[HSE06 (on a learned potential's structures, which DFT didn't relax again where its forces were small, with any size correction from that potential's own relaxations, and in HSE06's lattice)] monoclinic MnSiO₃ (C2/c) (remark: here with no correction for the supercell's size): migration barrier for interstitial Cu along the easiest path, by HSE06 = 0.444 eV
[HSE06 (on a learned potential's structures, which DFT didn't relax again where its forces were small, with any size correction from that potential's own relaxations, and in HSE06's lattice)] tetragonal Sr₂MnSi₂O₇ (P4̄2₁m) (remark: here with no correction for the supercell's size): migration barrier for interstitial Cu along the easiest path, by HSE06 = 0.97 eV